First-principles data

HfTi5Si4 in P4/m by PET-OMat-S (machine-learned potential) -> unit-cell volume (10 atoms) 157.6 Å³
AsIn$_3$N$_2$ in P3m1 by r2SCAN meta-GGA -> unit-cell volume (Z = 2) 230.5 Å³
KHg2AlTe4 in I-42d by DFT (PBE) -> unit-cell volume 1312 Å³, number of atoms in the cell 32
CGeSi$_8$ in R3m by PET-MAD-S 1.6 (machine-learned potential) -> unit-cell volume (hexagonal axes, 30 atoms) 550.8 Å³, volume per atom 18.36 Å³
Co$_2$YZr$_2$ in I4/mmm by MACE-MPA-0 (machine-learned potential) -> unit-cell volume (10 atoms) 197.1 Å³
Sb4Al4NAs7 in R3m by N12 -> unit-cell volume (hexagonal axes) 1194 Å³, number of formula units Z 3, volume per atom 24.87 Å³
BaHfO$_6$PbZr in Pmmm by DFT (PBEsol) -> unit-cell volume (10 atoms) 142.8 Å³
As$_3$In$_4$P in R3m by GFN1-xTB (tight binding) -> unit-cell volume (hexagonal axes) 664.2 Å³, number of atoms in the cell 24, volume per atom 27.68 Å³